First-principles data

At the DFT (PBE) level, MoCu (P4/nmm, No. 129) shows a unit cell volume (4 atoms) of 56.75 Å³.